First-principles data

InAl2GaSe6 (space group Cm)
functional: PBE+D3(BJ)
volume of the conventional unit cell: 474.4 Å³
number of formula units Z: 2

ZrTiNi2Ge4 (space group P4mm)
functional: r2SCAN meta-GGA
volume of the conventional unit cell (8 atoms): 122.6 Å³

6R-CaSi$_2$ (space group No. 166)
functional: r²SCAN+rVV10
volume of the conventional unit cell (hexagonal axes): 390.2 Å³
number of formula units Z: 6

NaCl-type ZnTe
functional: r2SCAN meta-GGA
volume of the conventional unit cell: 187.9 Å³
number of formula units Z: 4

In$_2$SbBi (space group No. 99)
functional: PBE+D3(BJ)
volume of the conventional unit cell (Z = 1): 113.9 Å³
volume per atom: 28.49 Å³

Lu5ScTaO12 (space group P1)
functional: HSE06 hybrid DFT
volume of the conventional unit cell: 240.1 Å³
number of atoms in the cell: 19

ScPtPdIn (space group No. 216)
functional: DFT (PBEsol)
volume of the conventional unit cell: 273.5 Å³
number of atoms in the cell: 16

Ba2NiTeO6 (space group R-3m)
functional: r²SCAN+U
volume of the conventional unit cell (hexagonal axes): 839.4 Å³
number of atoms in the cell: 60

CuSbSn (space group No. 129)
functional: r²SCAN+rVV10
volume of the conventional unit cell (Z = 2): 135.9 Å³
volume per atom: 22.66 Å³

LiZr$_2$Sn$_3$SbO$_{13}$ (space group No. 4)
functional: HSE06 hybrid DFT
volume of the conventional unit cell: 470.4 Å³
number of atoms in the cell: 40

In2Ga2AsSb3 (space group Pmm2)
functional: rev-vdW-DF2
volume of the conventional unit cell: 253.0 Å³
number of atoms in the cell: 8

Ba6RhPt2Au (space group R3)
functional: r2SCAN meta-GGA
volume of the conventional unit cell (hexagonal axes, Z = 3): 1181 Å³
volume per atom: 39.38 Å³

K$_2$TiP$_2$ (space group No. 72)
functional: r²SCAN+rVV10
volume of the conventional unit cell (Z = 4): 574.8 Å³

YMn₆Ge₆ (yttrium manganese germanide) (space group P6/mmm)
functional: SevenNet-l3i5 (machine-learned potential)
volume of the conventional unit cell: 190.0 Å³
number of atoms in the cell: 13

ThNiBeSi$_2$ (space group No. 119)
functional: r2SCAN meta-GGA
volume of the conventional unit cell (10 atoms): 155.1 Å³

Ta$_6$CrFe$_5$ (space group No. 65)
functional: r2SCAN meta-GGA
volume of the conventional unit cell (24 atoms): 344.2 Å³
volume per atom: 14.34 Å³

Ag8Cu8Zn8Sn7OsSe32 (space group I-4)
functional: r²SCAN+rVV10
volume of the conventional unit cell (Z = 2): 3075 Å³
volume per atom: 24.02 Å³

CsAuF6 (space group R-3)
functional: PET-MAD-S 1.6 (machine-learned potential)
volume of the conventional unit cell (hexagonal axes): 426.4 Å³
number of atoms in the cell: 24
volume per atom: 17.77 Å³

Cs$_2$InBr$_4$Cl (space group No. 107)
functional: PET-OMat-S+D3(BJ) (machine-learned potential)
volume of the conventional unit cell (16 atoms): 640.8 Å³

CrAs$_2$ (space group No. 194)
functional: AM05
volume of the conventional unit cell (6 atoms): 99.99 Å³
volume per atom: 16.67 Å³

cubic CaF$_2$
functional: BLYP
volume of the conventional unit cell (Z = 4): 170.9 Å³

SrGeSSe (space group No. 123)
functional: r2SCAN meta-GGA
volume of the conventional unit cell (Z = 1): 103.0 Å³

CaMnSn (space group No. 129)
functional: r2SCAN meta-GGA
volume of the conventional unit cell (6 atoms): 150.8 Å³
volume per atom: 25.14 Å³

Rh4NbV3O16 (space group P1)
functional: r²SCAN+U
volume of the conventional unit cell: 252.5 Å³
number of formula units Z: 1

RbBiCl6 (space group R-3m)
functional: WC
volume of the conventional unit cell (hexagonal axes): 795.6 Å³
number of formula units Z: 3
volume per atom: 33.15 Å³

FeOCl-type TiNI
functional: DFT-LDA
volume of the conventional unit cell: 119.7 Å³
number of atoms in the cell: 6

In5N2As3 (space group R3m)
functional: DFT (PBEsol)
volume of the conventional unit cell (hexagonal axes): 679.0 Å³
number of formula units Z: 3

HfZrRe2Si2 (space group P-62m)
functional: DFT (PBE)
volume of the conventional unit cell: 288.4 Å³
number of formula units Z: 3
volume per atom: 16.02 Å³

FeRhSe$_4$ (space group No. 14)
functional: r2SCAN meta-GGA
volume of the conventional unit cell (Z = 2): 220.8 Å³
volume per atom: 18.40 Å³

WSiO4 (space group I41md)
functional: PET-OMAD-S (machine-learned potential)
volume of the conventional unit cell (Z = 4): 227.2 Å³

Na$_2$O (space group No. 225)
functional: MACE-MPA-0 (machine-learned potential)
volume of the conventional unit cell (12 atoms): 174.7 Å³
volume per atom: 14.56 Å³

Fe4Co4GaAl4Si3 (space group P-43m)
functional: r2SCAN meta-GGA
volume of the conventional unit cell (Z = 1): 172.8 Å³
volume per atom: 10.80 Å³